When Ni3Sr (Pmmn) is calculated with r²SCAN, the atomic volume is 18.2 Å³/atom.

We ran r2SCAN and HSE06 on EuMgH4 (Cmc21) and found that its C44 is 27.0 GPa, its C55 is 49.7 GPa and its C66 is 35.9 GPa.